DFT results

Y2O2Te (space group I4/mmm), O vacancy by HSE06 (remark: further charges may be stable) => (+2/+1) CTL above the VBM 0.53 eV, (+2/+1) CTL below the CBM 1.12 eV, (+1/0) CTL above the VBM 1.38 eV, (+1/0) CTL below the CBM 0.28 eV
bixbyite scandium sesquioxide, O interstitial by r2SCAN with HSE06 band edges => (+2/+1) CTL above the VBM 0.21 eV, (+2/+1) CTL below the CBM 5.48 eV, (+1/0) CTL above the VBM 0.90 eV, (+1/0) CTL below the CBM 4.80 eV, (0/−2) CTL above the VBM 2.06 eV, (0/−2) CTL below the CBM 3.64 eV
orthorhombic TaAgS₃ (space group Cmcm), Cl replacing S, 4c lattice site at (0, 0.9, 0.25) in reduced coordinates by HSE06 => (+1/0) CTL above the VBM 0.36 eV, (+1/0) CTL below the CBM 0.03 eV
orthorhombic Cd₄Te₃Se (space group Pmm2), Li replacing Cd, Wyckoff site 1b, x = 0, y = 0.5, z = 0.04 by HSE06 (remark: further charges may be stable) => (0/−1) CTL above the VBM 0.04 eV, (0/−1) CTL below the CBM 1.35 eV
glassy Ta₂O₅, Bi replacing Ta, averaged over sites by HSE06 (remark: this method failed its lab check; a learned potential made the glass; often metastable) => (−2/−3) CTL above the VBM 4.88 eV, (−2/−3) CTL below the CBM 0.00 eV
TlCd(NO2)3 (space group R3), interstitial H by r2SCAN with HSE06 band edges => (+1/0) CTL above the VBM 1.96 eV, (+1/0) CTL below the CBM 1.90 eV, (0/−1) CTL above the VBM 2.41 eV, (0/−1) CTL below the CBM 1.45 eV
tetragonal Ga₂TeSe₂ (space group I4₁md), Te-on-Ga antisite defect by r2SCAN+rVV10 with HSE06 band edges (remark: further charges may be stable; From another starting structure this defect rearranged the whole cell, so a lower form exists, its energies are upper limits, and its levels may be wrong) => (0/−1) CTL above the VBM 1.14 eV, (0/−1) CTL below the CBM 1.38 eV, (−1/−3) CTL above the VBM 1.79 eV, (−1/−3) CTL below the CBM 0.74 eV
monoclinic hafnium(IV) oxide, Nb replacing Hf complexed with S replacing O by PBE0 (remark: Nb_Hf–S_O(+7) may not be converged; a level of Nb_Hf–S_O may be missing) => (+7/+5) CTL above the VBM 1.01 eV